Simulation summary

Compound & Symmetry & Case & Functional & Result \\
\hline
ordered Hf$_{0.5}$Zr$_{0.5}$SSe & Cm, #8 & +1% strain applied along the [010] axis & r2SCAN+D3(BJ) & lowest q = 0 optical phonon frequency ν$_{opt}$ (minus sign if imaginary) 62.49 1/cm \\
InGaAlP3 & Pmm2 & - & GGA-PBEsol & lowest q = 0 optical phonon frequency ν$_{opt}$ (minus sign if imaginary) 55.85 1/cm; relative permittivity ε$_{r}$ (electronic contribution, averaged over directions) 9.987; mean κ$_{lat}$ (T = 300 K) 28.81 W m⁻¹ K⁻¹; mean phonon thermal conductivity κ$_{ph}$ at 300 K, excluding phonon-isotope scattering 29.05 W m⁻¹ K⁻¹; directionally averaged long-wavelength refractive index 3.160 \\
KHBrI & Pm, #6 & - & r²SCAN & lowest q = 0 optical phonon frequency ν$_{opt}$ (minus sign if imaginary) 38.42 1/cm; relative permittivity ε$_{r}$ (electronic contribution, averaged over directions) 2.585; directionally averaged long-wavelength refractive index 1.608 \\
Mg3PdGa2Al3 & P-62m & - & SevenNet-0 (machine-learned potential) & lowest q = 0 optical phonon frequency ν$_{opt}$ (minus sign if imaginary) 80.62 1/cm \\
BaTa$_{2}$O$_{6}$ (barium metatantalate) & P-31m, #162 & - & SevenNet-l3i5 (machine-learned potential) & lowest q = 0 optical phonon frequency ν$_{opt}$ (minus sign if imaginary) 47.00 1/cm \\
AgSc2AsSe2 & I-4m2 & +1% uniaxial strain along [100] & GGA-PBEsol & lowest q = 0 optical phonon frequency ν$_{opt}$ (minus sign if imaginary) 19.77 1/cm; relative permittivity ε$_{r}$ (electronic contribution, averaged over directions) 8.081; directionally averaged long-wavelength refractive index 2.843 \\
CdPbSb$_{2}$ & I-42d, #122 & - & PET-OMAD-S (machine-learned potential) & lowest q = 0 optical phonon frequency ν$_{opt}$ (minus sign if imaginary) 28.89 1/cm \\
LiScI$_{4}$ & P2/m, #10 & - & optB88-vdW & lowest q = 0 optical phonon frequency ν$_{opt}$ (minus sign if imaginary) 50.45 1/cm \\